Computed values

As measured, CdSe (F-43m) has a Young's modulus of 53 GPa (film, on GaSb (211)B substrate, nanoindentation). As measured, CdSe (P63mc) has a shear modulus of 15.3 GPa. We ran PET-OMAD-S (machine-learned potential) on sphalerite-type cadmium selenide and found that its G_Hill is 14.65 GPa, its E_VRH is 40.13 GPa, its elastic modulus C11 is 62.15 GPa, its elastic modulus C12 is 45.66 GPa, its elastic modulus C44 is 21.52 GPa and its maximum zone-centre vibrational frequency of the computational cell is 181.4 cm⁻¹. As measured, KI (Fm-3m) has a shear modulus of 6.21 GPa, a Young's modulus of 15 GPa (polycrystal, 298 K) and a Poisson's ratio of 0.3. When B2 potassium iodide is calculated with PET-OMAD-S (machine-learned potential), the G_Hill is 6.65 GPa, the E_VRH is 17.22 GPa, the elastic modulus C11 is 33.13 GPa, the elastic modulus C12 is 4.44 GPa, the elastic modulus C44 is 3.74 GPa and the ν (Hill average) is 0.295. We ran PBE on tetragonal ordered Cd₀.₅Hg₀.₅S in P4̄m2, #115 and found that its G_Hill is 16.60 GPa, its E_VRH is 45.05 GPa, its elastic modulus C11 is 80.69 GPa, its elastic modulus C12 is 30.71 GPa and its elastic modulus C13 is 46.29 GPa. Measurements on unstrained Mg2Si (Fm-3m) find a shear modulus of 47.6 GPa (Voigt average from measured stiffnesses) and a Young's modulus of 117 GPa. When cubic magnesium silicide (biaxially strained by -1.6% in the (001) plane) is calculated with PBEsol, the G_Hill is 49.22 GPa, the E_VRH is 117.1 GPa, the strain energy Es is 5.010 meV atom⁻¹, the mean in-plane normal stress in the tension-positive convention is -2.277 GPa, the polycrystalline longitudinal sound velocity is 7.876 km/s and the aggregate shear-wave velocity VS is 4.877 km/s. When monoclinic ordered IrPdSi₁.₅Ge₀.₅ in Pm, #6 is calculated with PET-OMat-S (machine-learned potential), the G_Hill is 79.75 GPa, the E_VRH is 207.7 GPa, the ν (Hill average) is 0.302, the polycrystalline longitudinal sound velocity is 5.215 km/s, the aggregate shear-wave velocity VS is 2.778 km/s and the Debye temperature ΘD from the average sound velocity is 373.4 K. When chalcopyrite CuAlS2 in I-42d is calculated with PET-OMAD-S (machine-learned potential), the G_Hill is 32.94 GPa, the E_VRH is 87.79 GPa, the elastic modulus C11 is 113.2 GPa, the elastic modulus C12 is 73.29 GPa, the elastic modulus C13 is 74.68 GPa and the elastic modulus C33 is 114.9 GPa. We ran PET-OMAD-S (machine-learned potential) on CuAu-ordered Ga₀.₅Al₀.₅As and found that its G_Hill is 36.66 GPa, its E_VRH is 92.64 GPa, its ν (Hill average) is 0.264, its hardness (Vickers, empirical estimate) is 5.535 GPa, its polycrystalline longitudinal sound velocity is 5.048 km/s and its aggregate shear-wave velocity VS is 2.860 km/s. We ran PET-OMAD-S (machine-learned potential) on rhombohedral Li-Ga compound Li₃Ga₂ in R3̄m, #166 and found that its G_Hill is 30.53 GPa, its E_VRH is 72.46 GPa, its elastic modulus C11 is 98.23 GPa, its elastic modulus C12 is 17.97 GPa, its elastic modulus C13 is 6.87 GPa and its elastic modulus C33 is 88.69 GPa.